- hexagonal Mg7Tl (P-6m2, hexagonal): DFT-LDA cell volume 174.5 Å³, number of atoms in the cell 8
- calcite-type ferrous carbonate: DFT (PBEsol) cell volume (hexagonal axes) 281.8 Å³, number of atoms in the cell 30
- cubic CoBe (Pm-3m, cubic): r2SCAN meta-GGA cell volume 17.02 Å³, number of formula units Z 1, volume per atom 8.510 Å³
- tetragonal Fe5PtPd3Ni (P4mm, tetragonal): EAM (force field) cell volume (Z = 1) 128.3 Å³
- tetragonal LaAgC (P4/nmm, tetragonal): mBEEF cell volume 138.3 Å³, number of formula units Z 2
- double perovskite barium magnesium tungstate: DFT (PBE) cell volume (Z = 4) 546.8 Å³
- monoclinic nickel titanium (Cc, monoclinic): r2SCAN meta-GGA cell volume 959.0 Å³, number of atoms in the cell 72
- monoclinic RbAgInBr6 (C2, monoclinic): r²SCAN+rVV10 cell volume 624.1 Å³, number of atoms in the cell 18
- monoclinic K2Cu5(OH)4Cl8·2H2O (Pc, monoclinic): r²SCAN+U cell volume (58 atoms) 892.0 Å³
- CuInGeSe4 (I-4): HSE06+D3 cell volume 329.6 Å³, number of formula units Z 2
- trigonal PbNiMnO6 (P312, trigonal): r²SCAN+U cell volume 94.77 Å³, number of formula units Z 1, volume per atom 10.53 Å³
- rhombohedral Ag2SnBr6 (R-3, rhombohedral): r²SCAN+rVV10 cell volume (hexagonal axes) 763.3 Å³, number of atoms in the cell 27